Task: estimate the r²SCAN+rVV10 result for a (301) slab of Cd2S4Si (I-42m).
Answer: surface energy σ 0.5 J m-2

Q: What does r²SCAN+rVV10 give for the (02-21) surface of KSr7Bi3Te3 (R3) (remark: may be polar)?
A: The surface energy σ is 0.6 J m-2.

Q: What does r²SCAN give for a (100) slab of CoNiSi4 (P4/mmm) (no spin)?
A: The surface energy σ is 1.8 J m-2.

Q: What does r²SCAN give for a (11-21) slab of La6Si2Zn (P-62m)?
A: The surface energy σ is 0.8 J m-2.

Task: estimate the r²SCAN result for a (111) slab of B4MoOs (Pmma).
Answer: surface energy σ 3.3 J m-2

Q: What does r²SCAN give for a (10-10) slab of La6PtSn2 (P-62m) (outermost layer La, subsurface Sn and La)?
A: The surface energy σ is 0.8 J m-2.

Task: estimate the r²SCAN result for the (01-18) surface of Sc2Hf3Ir3Cu2Sn2Sb3 (R3m) (remark: may be polar).
Answer: surface energy σ 1.8 J m-2

Task: estimate the r²SCAN result for a (110) slab of rock-salt mercuric selenide (Fm-3m) (outermost layer HgSe, subsurface HgSe).
Answer: surface energy σ 0.5 J m-2

Q: What does HSE06 give for a (100) slab of AlMn2Si (I4/mmm) (7.5 Å film) (remark: doubtful: it includes the strain energy of another functional's geometry)?
A: The surface energy σ is 0.9 J m-2.

Task: estimate the r²SCAN+rVV10 result for a (010) slab of Al2Se2SrTe2 (Cccm) (outermost layer a half layer of Sr, subsurface Te).
Answer: surface energy σ 0.4 J m-2

Q: What does r²SCAN give for a (111) slab of FeMo4Ta5 (P4/mmm)?
A: The surface energy σ is 3.0 J m-2.

Q: What does r²SCAN give for a (122) slab of CoNi2Si3V3 (Amm2)?
A: The surface energy σ is 2.5 J m-2.

Task: estimate the r²SCAN result for a (01-13) slab of GdGe2LiZn2 (P-3m1).
Answer: surface energy σ 0.9 J m-2

Q: What does r²SCAN give for a (111) slab of AsHf2Ni (P21/m) (no spin)?
A: The surface energy σ is 1.6 J m-2.

Q: What does r²SCAN+rVV10 give for a (010) slab of GeNiV (P21/m) (8.1 Å film)?
A: The surface energy σ is 2.4 J m-2.

Q: What does r²SCAN give for a (20-1) slab of NdO8RbW2 (C2/c) (outermost layer O (out of 3 O), subsurface 2 O (out of 3 O), W, O, RbNd, O, W, 3 O, 3 O and W)?
A: The surface energy σ is 0.7 J m-2.